First-principles data

compound  space group  method  result
ClH<sub>2</sub>K<sub>3</sub>  No. 164  GGA-PBEsol  unit cell volume (Z = 1) 150.3 Å³; volume per atom 25.05 Å³
NiAs-type MoN  No. 194  MACE-MPA-0 (machine-learned potential)  unit cell volume 41.16 Å³; number of formula units Z 2